Calculated properties

1. NiPaU2S5 [Cmc21]: r²SCAN number of 3d electrons per nickel atom in filled states 8.8, occupied Ni 3d band center relative to the Fermi level -1.84 eV, number of 6d electrons per protactinium atom in filled states 2.8, number of 5f electrons per protactinium atom in filled states 1.8, occupied Pa 5f band center relative to the Fermi level -1.49 eV, number of 6d electrons per uranium atom in filled states 2.2
2. Ba2PdGa [R3m]: r²SCAN+rVV10 number of 4p electrons per gallium atom in filled states 2.7, occupied Ga 4p band center relative to the Fermi level -1.78 eV
3. Mg3Pd2AuGa3 [P-62m]: r²SCAN number of 4d electrons per palladium atom in filled states 9.5, occupied Pd 4d band center relative to the Fermi level -3.40 eV, number of 5d electrons per gold atom in filled states 9.6, occupied Au 5d band center relative to the Fermi level -5.49 eV, number of 4s electrons per gallium atom in filled states 1.5, occupied Ga 4s band center relative to the Fermi level -6.34 eV
4. Hg3PF6 [P-31m]: r²SCAN number of 5d electrons per mercury atom in filled states 10, occupied Hg 5d band center relative to the Fermi level -6.98 eV, number of 3p electrons per phosphorus atom in filled states 0.8, occupied P 3p band center relative to the Fermi level -8.55 eV, number of 2p electrons per fluorine atom in filled states 5.6, occupied F 2p band center relative to the Fermi level -5.41 eV
5. Au2Bi [Fd-3m]: r²SCAN number of 5d electrons per gold atom in filled states 9.7, occupied Au 5d band center relative to the Fermi level -4.33 eV, number of 6s electrons per bismuth atom in filled states 2.0, occupied Bi 6s band center relative to the Fermi level -10.91 eV, number of 6p electrons per bismuth atom in filled states 3.1, occupied Bi 6p band center relative to the Fermi level -3.33 eV
6. Y2Pt3Sn5 [Ibam]: r²SCAN number of 5p electrons per tin atom in filled states 2.7, occupied Sn 5p band center relative to the Fermi level -3.92 eV
7. Ba2Mg6Zn3 [P-62m]: r²SCAN number of 5p electrons per barium atom in filled states 6.0, occupied Ba 5p band center relative to the Fermi level -13.81 eV, number of 3d electrons per zinc atom in filled states 10, occupied Zn 3d band center relative to the Fermi level -7.25 eV
8. Ni3Ir [Pm-3m]: r²SCAN number of 3d electrons per nickel atom in filled states 8.7, occupied Ni 3d band center relative to the Fermi level -2.48 eV, number of 5d electrons per iridium atom in filled states 8.1, occupied Ir 5d band center relative to the Fermi level -3.37 eV
9. Cs2CuCl4 [Pnma]: r²SCAN+U+rVV10 number of 5p electrons per cesium atom in filled states 6.0, barycentre of the filled part of the Cs 5p band referenced to the valence band edge Ev -6.27 eV, number of 3d electrons per copper atom in filled states 9.3, barycentre of the filled part of the Cu 3d band referenced to the valence band edge Ev -3.35 eV, number of 3p electrons per chlorine atom in filled states 5.7, barycentre of the filled part of the Cl 3p band referenced to the valence band edge Ev -1.40 eV
10. Mg3AgIn12 [P4/mmm]: r²SCAN number of 4d electrons per silver atom in filled states 9.8, occupied Ag 4d band center relative to the Fermi level -4.93 eV, number of 5s electrons per indium atom in filled states 1.3, occupied In 5s band center relative to the Fermi level -4.91 eV, number of 5p electrons per indium atom in filled states 2.1, occupied In 5p band center relative to the Fermi level -3.49 eV
11. CeCo3B2 [P6/mmm]: r²SCAN number of 5d electrons per cerium atom in filled states 2.6, occupied Ce 5d band center relative to the Fermi level -3.28 eV, number of 4f electrons per cerium atom in filled states 1.1, occupied Ce 4f band center relative to the Fermi level -1.16 eV, number of 3d electrons per cobalt atom in filled states 7.8, occupied Co 3d band center relative to the Fermi level -2.48 eV
12. LaY2ScBi4 [P2/m]: r²SCAN+rVV10 number of 5d electrons per lanthanum atom in filled states 2.1, number of 4f electrons per lanthanum atom in filled states 0.2, occupied La 4f band center relative to the Fermi level -1.44 eV, number of 4d electrons per yttrium atom in filled states 1.9, number of 3d electrons per scandium atom in filled states 1.7, occupied Sc 3d band center relative to the Fermi level -1.87 eV
13. KIn2Br3 [I4/mmm]: r²SCAN+rVV10 number of 3p electrons per potassium atom in filled states 6.0, barycentre of the filled part of the K 3p band referenced to the valence band edge Ev -13.68 eV, number of 5s electrons per indium atom in filled states 1.9, barycentre of the filled part of the In 5s band referenced to the valence band edge Ev -3.03 eV, number of 5p electrons per indium atom in filled states 0.9, number of 4p electrons per bromine atom in filled states 5.5
14. Nd(OH)2Cl [P21/m]: r²SCAN number of 5d electrons per neodymium atom in filled states 1.2, barycentre of the filled part of the Nd 5d band referenced to the valence band edge Ev -2.39 eV, number of 2p electrons per oxygen atom in filled states 4.9, barycentre of the filled part of the O 2p band referenced to the valence band edge Ev -2.34 eV, number of 1s electrons per hydrogen atom in filled states 0.3, barycentre of the filled part of the H 1s band referenced to the valence band edge Ev -5.08 eV
15. Sc3MoRu4 [P4/mmm]: r²SCAN number of 3d electrons per scandium atom in filled states 1.8, occupied Sc 3d band center relative to the Fermi level -2.05 eV, number of 4d electrons per molybdenum atom in filled states 5.0, occupied Mo 4d band center relative to the Fermi level -3.45 eV, number of 4d electrons per ruthenium atom in filled states 7.4, occupied Ru 4d band center relative to the Fermi level -2.31 eV
16. RbInPaCl6 [P-31c]: r²SCAN+rVV10 number of 5f electrons per protactinium atom in filled states 1.8, barycentre of the filled part of the Pa 5f band referenced to the valence band edge Ev -1.58 eV, number of 3p electrons per chlorine atom in filled states 5.4, barycentre of the filled part of the Cl 3p band referenced to the valence band edge Ev -4.10 eV